First-principles data

DFT-r2SCAN predicts that SrPdTl$_2$ in #63 has a B$_0$ of 45 GPa.
DFT-r2SCAN gives BaCa$_2$O$_3$ in #164 a mean atomic volume of 16 Å^3/atom.
DFT-r2SCAN gives NbCoCuAl in F-43m a formation enthalpy of -0.3 eV per atom.
DFT-r2SCAN gives Hf$_7$Bi in #139 a Hf 5d PDOS at E$_F$ (states/eV/Hf atom) of 0.89, a Bi 6s PDOS at E$_F$ (states/eV/Bi atom) of 0.039 and a Bi 6p PDOS at E$_F$ (states/eV/Bi atom) of 0.094.
r2SCAN+rVV10 with HSE06 band edges gives the point defect Gd$_{Ag}$ in AgCu$_2$NbSe$_4$ in #111 an E$_{ZPL}$ (hole capture, initial charge 0) of 1.32 eV, a relaxation energy E$_{rel}$ (hole capture, initial charge 0) of 0.43 eV, a free-to-bound emission peak (radiative hole capture, initial q = 0) of 0.89 eV and a spectral width of the emission at room temperature (h⁺ capture, initial q = 0) of 0.35 eV.
DFT-r2SCAN gives Ba$_4$GeP in #123 a root-mean-square displacement of barium along the c axis at 298 K of 0.134 Å, a square root of the mean-square displacement (MSD) of Ba along an axis normal to c at 298 K of 0.138 Å, a root-mean-square displacement of germanium along the c axis at 298 K of 0.122 Å, a square root of the mean-square displacement (MSD) of Ge along an axis normal to c at 298 K of 0.125 Å, a root-mean-square displacement of phosphorus along the c axis at 298 K of 0.118 Å and a square root of the mean-square displacement (MSD) of P along an axis normal to c at 298 K of 0.122 Å.
DFT-r2SCAN predicts that non-crystalline Si$_{0.38}$C$_{0.4}$H$_{0.22}$ (mass density 1.914 g cm⁻³) (remark: a learned potential made the glass) has a static dielectric constant of 7.346.
DFT-r2SCAN gives AmGeO in R-3m a formation enthalpy of -2.0 eV per atom.
r2SCAN+rVV10 gives NaIn(IO3)4 in P21/c a B$_0$ of 42 GPa.
r2SCAN + SOC predicts that ordered Cd$_{0.5}$Zn$_{0.5}$Se in #8 has an intrinsic electrical conductivity in the most conductive direction divided by the relaxation time at 900 K of 0.0020 ×10¹⁸ per Ω m s, an undoped σ/τ along the second-best conducting axis at 900 K of 0.0020 ×10¹⁸ per Ω m s and a σ/τ (no doping, third principal direction, T = 900 K) of 0.0019 ×10¹⁸ per Ω m s.
DFT-r2SCAN predicts that WFe$_4$Pt in #216 has an elastic constant C$_{11}$ of 295 GPa, an elastic constant C$_{12}$ of 160 GPa and an elastic constant C$_{44}$ of 131 GPa.
r2SCAN+rVV10 predicts that Fr$_2$CaCl$_4$ in #139 has a chlorine 3p occupation number per atom of 5.8 and a Cl 3p-band center vs. VBM (occupied states) of -0.76 eV.